First-principles data

Formula	Space group	Method	Result
C2SY2	C2/m, no. 12	DFT-r2SCAN	conventional cell volume (10 atoms) 169.4 Å³; volume per atom 16.94 Å³
CdMg2P2	P3m1, no. 156	DFT-r2SCAN	conventional cell volume (5 atoms) 99.85 Å³
Cu3Mn4ThO12	Im-3	DFT-r2SCAN	conventional cell volume 394.8 Å³; number of formula units Z 2
Ni4P2Sc	R-3m, no. 166	DFT-r2SCAN	conventional cell volume (hexagonal axes, 21 atoms) 259.6 Å³
K5AgO2Te	P4/mmm	AM05	conventional cell volume 271.4 Å³; number of formula units Z 1
AlSb3Sn3	R3m, no. 160	r²SCAN+rVV10	conventional cell volume (hexagonal axes, 21 atoms) 657.5 Å³; volume per atom 31.31 Å³
GaMgPt	P-62m, no. 189	DFT-r2SCAN	conventional cell volume 151.6 Å³; number of atoms in the cell 9
Ag2Li2S4Ti	I-42m, no. 121	DFT-r2SCAN	conventional cell volume 378.6 Å³; number of formula units Z 2
HfInMgPd	F-43m, no. 216	DFT-PBEsol	conventional cell volume (16 atoms) 298.1 Å³
rock-salt CsBr	Fm-3m	MACE-MPA-0+D3(BJ) (machine-learned potential)	conventional cell volume 375.8 Å³; number of formula units Z 4; volume per atom 46.98 Å³
AsCuLi2	Cmcm, no. 63	DFT-PBEsol	conventional cell volume (16 atoms) 248.7 Å³
BaCuSb	P6_3/mmc, no. 194	DFT-PBE	conventional cell volume (6 atoms) 177.5 Å³
CFeHfV	P4mm, no. 99	DFT-r2SCAN	conventional cell volume 104.4 Å³; number of atoms in the cell 8
Co2HfMg	Fm-3m, no. 225	LAK	conventional cell volume 232.8 Å³; number of atoms in the cell 16
Cl6CuPt	C2/m, no. 12	r²SCAN+rVV10	conventional cell volume 351.5 Å³; number of formula units Z 2; volume per atom 21.97 Å³
NaZn13-type Co13La	-	DFT-r2SCAN	conventional cell volume (Z = 8) 1410 Å³
BrMg2N	R3m, no. 160	DFT-r2SCAN	conventional cell volume (hexagonal axes, Z = 3) 186.8 Å³
ST12 germanium	-	PET-OMat-S (machine-learned potential)	conventional cell volume (12 atoms) 259.7 Å³; volume per atom 21.64 Å³
NNiSr2Zn	P4/mmm, no. 123	DFT-r2SCAN	conventional cell volume (5 atoms) 105.5 Å³; volume per atom 21.09 Å³
GaLa2Ni2	P4/mbm, no. 127	DFT-r2SCAN	conventional cell volume 211.4 Å³; number of atoms in the cell 10
CrB-type calcium monosilicide	Cmcm, no. 63	PET-MAD-S 1.6 (machine-learned potential)	conventional cell volume 190.2 Å³; number of formula units Z 4; volume per atom 23.78 Å³
Cd5HgTe6	P3m1, no. 156	Stillinger-Weber (force field)	conventional cell volume (Z = 1) 407.2 Å³; volume per atom 33.93 Å³
MgPd3Sr3	Cmcm, no. 63	PET-MAD-S 1.6 (machine-learned potential)	conventional cell volume (28 atoms) 732.0 Å³
Hf2Si	I4/mcm	SevenNet-0 (machine-learned potential)	conventional cell volume 225.3 Å³; number of atoms in the cell 12; volume per atom 18.77 Å³
lithium azide	C2/m, no. 12	BEEF-vdW	conventional cell volume (Z = 2) 92.48 Å³; volume per atom 11.56 Å³
Al2CaPbPt	Fmm2, no. 42	DFT-HSE06	conventional cell volume 434.9 Å³; number of formula units Z 4
CrMnO4Zn	P4_3, no. 78	DFT-r2SCAN	conventional cell volume (28 atoms) 292.3 Å³
2H-tungsten telluride	-	r²SCAN+rVV10	conventional cell volume (Z = 2) 154.1 Å³
Cu2NiPt	Pmm2, no. 25	DFT-PBEsol	conventional cell volume (4 atoms) 48.50 Å³
AsGe2Hg2P3	C2, no. 5	DFT-r2SCAN	conventional cell volume 369.6 Å³; number of formula units Z 2; volume per atom 23.10 Å³
RbNaBi2Ti4O12	Amm2	SevenNet-0 (machine-learned potential)	conventional cell volume (40 atoms) 564.6 Å³; volume per atom 14.11 Å³
Cl5Cs2NbO	I4mm, no. 107	r²SCAN+rVV10	conventional cell volume (Z = 2) 519.3 Å³